Computed values

1. Au₂Ho [I4/mmm]: PBEsol+SOC (remark: other calculations of this phase find no net moment) total spin moment per formula unit 3.56 μB
2. Nb₅H₄ [Cccm]: r2SCAN total spin moment per formula unit 0.00 μB
3. BaCuCoF6 [C2]: PBEsol (remark: other calculations of this phase find no net moment) total magnetic moment 4.00 μB per formula unit
4. hexagonal Rb3Bi [P63/mmc]: optB86b-vdW magnetic moment 0.00 μB per formula unit
5. GaRuCrHf [F4̄3m]: r2SCAN magnetic moment 3.0 μB per formula unit
6. I-WCu₂S₄: r2SCAN+rVV10 net magnetic moment 0.00 μB per formula unit
7. Au₈Ni₄Y [I4/mmm]: r2SCAN total magnetic moment 0.00 μB/formula unit
8. SrAu2O4 [I41/a]: r2SCAN+U net magnetic moment per formula unit 0.00 μB